Calculated properties

1. Cu2Ga2Te3S (C2): Boltzmann equation in r2SCAN fractional contribution of intermode tunnelling to κ$_{ph}$ at T = 300 K from the phonon Boltzmann equation in r2SCAN 0.93 %, ratio of κ$_{L}$ in the most conductive direction to that in the least conductive at 300 K (Boltzmann transport, r²SCAN) 1.08, lattice thermal conductivity along the least conductive direction at 300 K (BTE, r2SCAN) 6.92 W/mK, mean fractional phonon linewidth at T = 300 K from r²SCAN Boltzmann transport calculations 1.51 %, average lattice thermal conductivity at 300 K from the Boltzmann transport equation with r2SCAN 7.13 W/mK
2. Ti$_{5}$Al (#189): DFT (r2SCAN) Ti 3d projected DOS at the Fermi level (states/eV per Ti atom) 0.79, Al 3p projected DOS at the Fermi level (states/eV per Al atom) 0.13
3. HfAu$_{4}$Ga (#65): DFT (r2SCAN) n(Ga 4p) per atom summed over filled states 2.5, normalized first moment of the occupied Ga 4p projected density of states about E$_{F}$ -4.57 eV
4. GaPO$_{4}$·H$_{2}$O (#15): r2SCAN + SOC valence-band spin splitting 0.00 meV, VB spin-splitting coefficient α 0.00 eV Å, energy separation of the spin-split conduction bands 0.00 meV, spin-splitting coefficient α$_{CB}$ 0.00 eV Å
5. Nb$_{2}$W$_{3}$Mo$_{4}$ (#164): DFT (r2SCAN) mean Bader basin volume V$_{Bader}$ of Nb 13.9 Å^3, mean Bader basin volume V$_{Bader}$ of W 17.7 Å^3, mean Bader basin volume V$_{Bader}$ of Mo 16.2 Å^3
6. ScMo$_{2}$O$_{6}$(10$\bar{1}$) surface (#14): DFT (r2SCAN) surface formation energy 1.02 J/m2
7. titanium dioxide (101) (I4$_{1}$/amd) with a tetragonal zinc fluoride (100) overlayer: r2SCAN+rVV10 interfacial work of separation 0.872 J/m2, shortest interatomic distance across the interface 1.88 Å, potential step due to the interface dipole 0.138 eV
8. RbWCl$_{6}$ (#15): hybrid DFT (HSE06) calculated bandgap 1.32 eV
9. Lu$_{4}$Sn$_{3}$GeO$_{14}$ (#166): DFT-PBEsol electron effective mass 0.31 m_0
10. BiSb$_{3}$STe$_{5}$ (#6), uniaxial strain ∥ [001]: +2.4%: SevenNet-0+D3(BJ) (machine-learned potential) lowest q = 0 optical phonon frequency ν$_{opt}$ (minus sign if imaginary) 29.61 1/cm
11. I-42d AgAlTe2(101) on I-42d CdSnAs2(101), fit 2: r2SCAN+rVV10 with HSE06 band edges (remark: this method missed its lab check) VBO (film − the substrate) -0.67 eV, CBO (film − the substrate) 1.10 eV
12. PbTi$_{3}$O$_{7}$ (#8): hybrid DFT (HSE06) heat of formation -2.76 eV atom⁻¹
13. Ta$_{5}$W$_{4}$ (#164), cell parameters taken from Cr$_{5}$W$_{4}$: DFT-PBEsol average nearest-neighbor distance ⟨d$_{NN}$⟩ 2.557 Å, Ta-site bond length averaged over the 8 nearest neighbours 2.586 Å
14. YPt2CuGa (I-4m2): DFT (r2SCAN) V$_{zz}$(Ga) -1.39 ×10²¹ V/m², EFG asymmetry (Ga) 0.00, absolute value of the nuclear quadrupole coupling constant of gallium 5.76 MHz, frequency of the uppermost Ga NQR line 2.88 MHz
15. ScSI (#59): r2SCAN+rVV10 electron effective mass 2.00 m_0
16. Ba$_{3}$Pt$_{4}$In$_{7}$ (#12): DFT (r2SCAN) Bader partial charge averaged over Ba sites 1.23 e, Bader partial charge averaged over Pt sites -1.33 e, Bader partial charge averaged over In sites 0.23 e
17. tetragonal scheelite BiVO4 (I41/a), (001) surface: r2SCAN+rVV10 valence band maximum below the vacuum level 7.46 eV
18. CaLaPd$_{8}$B$_{2}$ (#191): DFT (r2SCAN) shortest Pd–B bond length 2.15 Å, closest Pd–Pd contact distance 2.73 Å, shortest Ca–Pd bond length 3.10 Å, shortest La–Pd bond length 3.15 Å
19. K$_{2}$CdSnBr$_{6}$ (#146): r2SCAN+rVV10 energy separation between the two highest valence bands 1.27 eV
20. Ca$_{2}$MgAg$_{4}$Al$_{3}$ (#115): DFT (r2SCAN) absorption cross section per particle volume (C$_{abs}$/V) for a small sphere immersed in water, 400 to 700 nm 33 μm²/μm³, absorption cross section per particle volume (C$_{abs}$/V) for a small sphere immersed in water, 700 to 1350 nm 3.2 μm²/μm³
21. ZrCoPdAl (F-43m): DFT (r2SCAN) volume per atom 15.6 Å³ per atom
22. YInTe$_{2}$ (#160): hybrid DFT (HSE06) calculated E$_{g}$^dir 1.69 eV, calculated E$_{g}$ (with SOC) 0.22 eV, calculated lowest direct energy gap with spin–orbit effects 1.58 eV
23. Rb2Er(SeO3)F3 (R3m): r2SCAN+rVV10 volume per atom 16.4 Å³ per atom
24. TaRu$_{2}$ (#62): DFT (r2SCAN) DOS at the Fermi level 0.62 per eV per atom